Computed values

| Compound | Space group | Theory | Result |
|---|---|---|---|
| gadolinium yttrium oxide GdYO3 | Pnma | r2SCAN meta-GGA | effective electron mass in the b direction 0.44 m0; electron effective mass along c 0.58 m0; electron effective mass along the a axis 0.77 m0 |
| Gd6NiCl10 | P-1 | r2SCAN+rVV10 | m_e* at 22° from a 1.0 m0; electron effective mass at 15° from [101] 1.3 m0; effective mass of electrons (12° from the normal to the a–c plane) 2.7 m0 |
| Fe2Ge3O8 | C2/m | r2SCAN+U | effective electron mass in the b direction 0.33 m0; electron effective mass in a direction tilted 6 degrees from the c axis 0.34 m0; m_e* (6° from a*) 0.41 m0 |
| PaAc3P2N8 | P-3m1 | r2SCAN meta-GGA | in-plane electron effective mass m*_ab 19 m0; electron effective mass along c 6.7 m0 |